Simulation summary

Formula, Space group, System, Functional, Surface energy σ [J/m²]
LiPrCo26Ni14Al4B12, R3m, (0001) surface, RPBE, 1.68